Calculated properties

triclinic C10H16Cu3N10Zn in P-1, no. 2; r²SCAN+rVV10; elastic stiffness C11 44.3 GPa; elastic stiffness C12 15.9 GPa; elastic stiffness C13 21.6 GPa; elastic stiffness C22 19.5 GPa; elastic stiffness C23 14.9 GPa; elastic stiffness C33 45.6 GPa
ScBr3 in Pm-3m; r2SCAN meta-GGA; static dielectric constant κ 32.4